Computed values

| Crystal | Space group | System | Functional | Change in volume [%] |
|---|---|---|---|---|
| AgCuTiF8 | No. 156 | at 4 GPa | DFT-r2SCAN | -3.817 |
| GaSF | No. 160 | at 2 GPa | HSE06+D3 | -5.674 |
| C28H22O2S4 | No. 14 | at 2 GPa | r2SCAN+D3(BJ) | -10.72 |
| ScNiF6 | R-3 | at 1.5 GPa | DFT-r2SCAN | -5.826 |